{"compound": "TiGe", "space_group": "Pnma", "system": "(001) surface, ending in Ti over Ge", "method": "r2SCAN", "tensile surface stress averaged over directions [N/m]": 1.8}
{"compound": "LaSr2Zn6", "space_group": "P6/mmm", "method": "r2SCAN", "plasma frequency [eV]": 4.27, "rms Fermi velocity [×10⁵ m/s]": 4.70, "resistivity times mean free path [×10⁻¹⁶ Ω m²]": 14.3, "lowest plasma frequency [eV]": 3.97, "highest plasma frequency [eV]": 4.82, "resistivity times mean free path along best axis [×10⁻¹⁶ Ω m²]": 11.2}
{"compound": "Cl8Li3Os", "space_group": "C222", "method": "r²SCAN shifted to the HSE06 gap", "refractive index at 589 nm (along a)": 2.21, "refractive index at 589 nm (along b)": 2.34, "refractive index at 589 nm (along c)": 2.54}
{"compound": "As4Ni4TiZr2", "space_group": "Pm", "method": "r2SCAN", "nearest neighbours (Ni–As) [Å]": 2.35, "nearest neighbours (Zr–As) [Å]": 2.60, "nearest neighbours (Ti–As) [Å]": 2.66}
{"compound": "CuRh2Zn3", "space_group": "Cmmm", "method": "r2SCAN", "absorption of a small sphere in water (400 to 700 nm) [μm²/μm³]": 18, "absorption of a small sphere in water (700 to 1350 nm) [μm²/μm³]": 5.1}
{"compound": "Cl2F2InRb", "space_group": "P4/mmm", "method": "r²SCAN+rVV10 shifted to the HSE06 gap", "refractive index at 589 nm (across c)": 1.57, "refractive index at 589 nm (along c)": 1.68}
{"compound": "Rh3PtGa2", "space_group": "P2/m", "system": "+3% biaxial strain in the (001) plane, other dimensions held", "method": "TPSS", "density of states within about 0.2 eV of the Fermi level [states/eV per atom]": 0.764}
{"compound": "(001) PSb3Sn2Zn2 surface", "space_group": "C2", "system": "terminated by half a layer of Sb over Zn", "method": "r²SCAN+rVV10", "outer atoms move out from slab middle (Sb) [Å]": -0.14}
{"compound": "Ca2MgSr", "space_group": "P4mm", "method": "r2SCAN", "colour CIELAB (L*)": 83, "colour CIELAB (a*)": 4, "colour CIELAB (b*)": 9, "colour CIELAB (C*)": 10}
{"compound": "P4/nmm Ta2Se(001)/P2/c NiWO4(010)", "method": "r²SCAN+rVV10", "remark": "this method failed a lab check: work of separation", "work of separation [J/m²]": 0.606}
{"compound": "Fm-3m Cu(100)/P63mc CdSe(10-10), coincidence cell 4", "method": "r²SCAN+rVV10", "shortest distance across [Å]": 2.42, "interface dipole [eV]": -0.178}
{"compound": "CuZn2", "space_group": "P4/nmm", "method": "HSE06", "volume [Å³/atom]": 14}
{"compound": "Br2PPt", "space_group": "Cm", "method": "r²SCAN+rVV10", "nearest neighbours (P–Br) [Å]": 2.19, "nearest neighbours (Pt–P) [Å]": 2.29, "nearest neighbours (Pt–Br) [Å]": 2.65}
{"compound": "(102) As2CaSi surface", "space_group": "I-42d", "method": "r²SCAN+rVV10", "remark": "perhaps lowered by a distortion", "surface energy [J/m2]": 0.8}
{"compound": "tungsten carbide-type MoC(10−10) covered by Cr(110)", "method": "r²SCAN+rVV10", "work of separation [J/m²]": 5.40, "work of adhesion (at most twice the metal's surface energy) [J/m²]": 5.40, "contact angle [degrees]": 43.6, "spacing [Å]": 1.56}
{"compound": "CrMo2W6", "space_group": "Fmmm", "method": "r2SCAN", "colour CIELAB (L*)": 80, "colour CIELAB (a*)": 1, "colour CIELAB (b*)": -1, "colour CIELAB (C*)": 1}
{"compound": "CoPS3", "space_group": "C2/m", "method": "r2SCAN", "formation energy [eV/atom]": -0.4}
{"compound": "CaN2Sn", "space_group": "R-3m", "method": "r2SCAN", "nearest neighbours (Sn–N) [Å]": 2.26, "nearest neighbours (Ca–N) [Å]": 2.46}
{"compound": "Cl6HfK2", "space_group": "P21/c", "method": "r²SCAN+rVV10", "electron mass (normal to the ab plane) [m_e]": 3.0, "electron mass (along b) [m_e]": 4.1, "electron mass (along a) [m_e]": 4.4}
{"compound": "GeO5Sb2", "space_group": "C2/c", "method": "HSE06", "theoretical band gap [eV]": 3.8}
{"compound": "monoclinic Ga2O3", "system": "N-for-O substitution next to a Ti-for-Ga substitution", "method": "r2SCAN", "binding energy (positive if they attract) (N_O(+1) + Ti_Ga(+1) → N_O–Ti_Ga(+2)) [eV]": -0.39, "binding energy (positive if they attract) (N_O(0) + Ti_Ga(+1) → N_O–Ti_Ga(+1)) [eV]": -0.17, "binding energy (positive if they attract) (N_O(-1) + Ti_Ga(+1) → N_O–Ti_Ga(0)) [eV]": 0.58}
{"compound": "Fe3Si", "space_group": "Pm-3m", "method": "r2SCAN", "electrons per atom (filled shells, Fe 3d)": 6.8, "band centre from the Fermi level (filled shells, Fe 3d) [eV]": -2.99, "electrons per atom (filled shells, Si 3p)": 3.3, "band centre from the Fermi level (filled shells, Si 3p) [eV]": -4.75}
{"compound": "C22H16AgN2O8S8", "space_group": "P-1", "method": "r²SCAN+rVV10", "plasma frequency [eV]": 0.89, "rms Fermi velocity [×10⁵ m/s]": 2.45, "resistivity times mean free path [×10⁻¹⁶ Ω m²]": 157, "lowest plasma frequency [eV]": 0.11, "highest plasma frequency [eV]": 1.32, "resistivity times mean free path along best axis [×10⁻¹⁶ Ω m²]": 77.6}
{"compound": "Ir2O6Sc", "space_group": "P-31m", "method": "r2SCAN", "resistivity times mean free path along worst axis [×10⁻¹⁶ Ω m²]": 331}
{"compound": "(100) La3O3Sn surface", "space_group": "C2/m", "system": "terminated by O over Sn", "method": "r2SCAN", "tensile surface stress averaged over directions [N/m]": 0.6}
{"compound": "YO", "space_group": "P-3m1", "method": "r²SCAN+rVV10", "electrons outside the atoms per formula unit": 0.35}
{"compound": "AgGaHg2Te4", "space_group": "I-42m", "system": "-1.5% biaxial strain in the (001) plane", "method": "HSE06", "theoretical band gap [eV]": 0.6}
{"compound": "Al2S4Sr", "space_group": "Cccm", "method": "r2SCAN", "electron mass (along b) [m_e]": 0.52, "electron mass (along a) [m_e]": 0.54, "electron mass (along c) [m_e]": 1.9}
{"compound": "MoNiPtW", "space_group": "Pmmm", "method": "PBEsol", "lowest optical phonon at the zone centre (negative if imaginary) [cm⁻¹]": 112.6, "electron-phonon coupling constant λ": 0.607, "electrons' mean free path at 300 K [nm]": 4.710}
{"compound": "Bi3InO7", "space_group": "C2221", "method": "r2SCAN", "remark": "has imaginary modes; without LO-TO splitting", "highest zone-center phonon frequency [cm-1]": 632}
{"compound": "Cu6IO8Tl", "space_group": "Fm-3m", "method": "r2SCAN", "reflectance (450 nm) [%]": 26, "reflectance (550 nm) [%]": 34, "reflectance (633 nm) [%]": 31, "reflectance (650 nm) [%]": 31}
{"compound": "PtIn6Ga2O8", "space_group": "Fm-3m", "system": "(331) surface, ending in In2O (out of In3GaO) over half a plane of O, 2 O, InGa (out of In3GaO) and Pt", "method": "r2SCAN", "surface energy [J/m2]": 0.8}